Task: estimate the r²SCAN result for As1 B1 F7 Rb1 (P-1).
Answer: volume of the unit cell (Z = 2) 345.2 Å³

Q: What does PET-OMat-S (machine-learned potential) give for HfNbGaC (P-6m2)?
A: The volume of the unit cell is 124.1 Å³ and the number of atoms in the cell is 8.

Task: estimate the r²SCAN result for PbPSe3 (P21/c).
Answer: volume of the unit cell 536.2 Å³ and number of atoms in the cell 20

Task: estimate the SCAN+rVV10 result for InGaO3 (Cmc21).
Answer: volume of the unit cell 244.9 Å³ and number of formula units Z 4

Q: What does TM give for Ag1 C2 Rb1 (P4/mmm)?
A: The volume of the unit cell (4 atoms) is 103.7 Å³.

Task: estimate the BLYP result for delta-NbN.
Answer: volume of the unit cell (Z = 4) 90.44 Å³ and volume per atom 11.31 Å³

Q: What does GGA-PBEsol give for Cd1 Lu6 Si1 Zn4 (Cmmm)?
A: The volume of the unit cell (24 atoms) is 491.4 Å³ and the volume per atom is 20.48 Å³.

Q: What does HSE give for Ag2PbMnCl6 (R-3)?
A: The volume of the unit cell (hexagonal axes, Z = 3) is 799.7 Å³ and the volume per atom is 26.66 Å³.

Task: estimate the PET-OMat-S (machine-learned potential) result for Ge1 Pb4 Sn3 (Cm).
Answer: volume of the unit cell 614.2 Å³ and number of formula units Z 2

Task: estimate the revPBE result for pyrite-type PtSb2.
Answer: volume of the unit cell 285.5 Å³ and number of formula units Z 4

Q: What does r²SCAN give for Ta11NbCr4 (Pm-3m)?
A: The volume of the unit cell (16 atoms) is 261.9 Å³.

Task: estimate the r²SCAN result for Al1 O6 Pd2 (Pbcn).
Answer: volume of the unit cell 355.3 Å³ and number of formula units Z 4

Task: estimate the DFT-LDA result for 2H-MoSe2 (P63/mmc).
Answer: volume of the unit cell 116.4 Å³, number of formula units Z 2 and volume per atom 19.40 Å³

Q: What does r2SCAN+rVV10 give for Ba2 H1 O3 Sc1 (I4mm)?
A: The volume of the unit cell is 231.4 Å³ and the number of atoms in the cell is 14.

Q: What does r2SCAN+rVV10 give for Br2 I4 Nb1 Tl2 (C2/m)?
A: The volume of the unit cell is 635.9 Å³, the number of formula units Z is 2 and the volume per atom is 35.33 Å³.

Q: What does r2SCAN+U+rVV10 give for Br1 O1 Ti1 (Pmmn)?
A: The volume of the unit cell is 113.2 Å³ and the number of atoms in the cell is 6.

Task: estimate the PET-MAD-S 1.6 (machine-learned potential) result for Cd1 Ge2 N4 Sn1 (Cm).
Answer: volume of the unit cell (16 atoms) 217.3 Å³

Task: estimate the optB88-vdW result for Mg5 O6 Zn1 (P2/m).
Answer: volume of the unit cell 116.9 Å³ and number of formula units Z 1

Task: estimate the GGA-PBEsol result for Cd2BeSeTe2 (Imm2).
Answer: volume of the unit cell (12 atoms) 332.6 Å³

Q: What does DFT-LDA give for HfMoS3Te (P3m1)?
A: The volume of the unit cell (Z = 1) is 119.1 Å³ and the volume per atom is 19.86 Å³.

Task: estimate the HISS result for Mo1 O4 Zn1 (P21/c).
Answer: volume of the unit cell (24 atoms) 618.7 Å³

Q: What does MACE-MPA-0 (machine-learned potential) give for Cd1 O4 Zn1 (P21/c)?
A: The volume of the unit cell is 138.5 Å³ and the number of formula units Z is 2.

Task: estimate the r2SCAN+SOC result for As4 Ga4 In1 P1 (R3m).
Answer: volume of the unit cell (hexagonal axes) 700.2 Å³ and number of formula units Z 3

Q: What does r2SCAN+rVV10 give for Ir2 Mg1 (Cmcm)?
A: The volume of the unit cell (Z = 4) is 174.6 Å³ and the volume per atom is 14.55 Å³.

Task: estimate the GGA-PBEsol result for Li1 Se1 (P63/mmc).
Answer: volume of the unit cell 150.0 Å³ and number of atoms in the cell 8

Task: estimate the BEEF-vdW result for Hf1 Pt1 S5 Se1 Sn1 (P1).
Answer: volume of the unit cell 223.4 Å³ and number of atoms in the cell 9

Q: What does r2SCAN+rVV10 give for KYHgTe3 (Cmcm)?
A: The volume of the unit cell is 804.0 Å³ and the number of atoms in the cell is 24.

Q: What does r²SCAN give for Ca2 La2 Rh1 (P4/mmm)?
A: The volume of the unit cell (5 atoms) is 184.0 Å³.

Q: What does GGA-PBE give for ordered CsTa0.5Nb0.5S3 (Fm-3m)?
A: The volume of the unit cell is 961.3 Å³, the number of atoms in the cell is 40 and the volume per atom is 24.03 Å³.

Task: estimate the optB88-vdW result for Nb2 P3 Ta1 (Amm2).
Answer: volume of the unit cell 195.0 Å³, number of atoms in the cell 12 and volume per atom 16.25 Å³

Q: What does MACE-MPA-0 (machine-learned potential) give for K2 O2 Pd1 (Cmc21)?
A: The volume of the unit cell is 350.8 Å³, the number of atoms in the cell is 20 and the volume per atom is 17.54 Å³.

Q: What does EAM (force field) give for Al7 Cu1 (Cmmm)?
A: The volume of the unit cell (16 atoms) is 244.1 Å³.